Calculated properties

stannite-type Cu₂CdSiTe₄ by ensemble Monte Carlo (on r2SCAN's valleys corrected by HSE06) -> relative decrease in electron velocity between the peak-velocity field and twice that field 19 %, maximum electron drift velocity 0.81 10⁷ cm/s, field required for 90% of maximum electron velocity 11 kV/cm, MC-simulated electron mobility μn along the applied field 1000 cm²/(V s), average carrier energy for electrons under a 20 kV/cm applied field 0.164 eV, electron ⟨v⟩ over the first 50 nm travelled at F = 20 kV/cm 0.99 10⁷ cm/s
Ag₂ZnSiTeSe₃ (Cm, #8) by ensemble Monte Carlo (on r2SCAN's valleys corrected by HSE06) -> relative decrease in electron velocity between the peak-velocity field and twice that field 24 %, maximum electron drift velocity 1.56 10⁷ cm/s, field required for 90% of maximum electron velocity 16 kV/cm, MC-simulated electron mobility μn along the applied field 1100 cm²/(V s), field strength at which the electron drift velocity vd peaks 21 kV/cm, average carrier energy for electrons under a 100 kV/cm applied field 0.662 eV